Crystal & Space group & Functional & Remark & Result \\
\hline
ZrW2O8 & P-3m1 & r2SCAN+D3(BJ) & doubtful: it relaxed to a cell whose proportions differ from the given one's by over 8% & cell volume V (Z = 1) 174.5 Å³; volume per atom 15.87 Å³ \\
Li$_{2}$HfO$_{3}$ & #15 & hybrid DFT (HSE06) & - & volume of the conventional unit cell 240.0 Å³; number of atoms in the cell 24 \\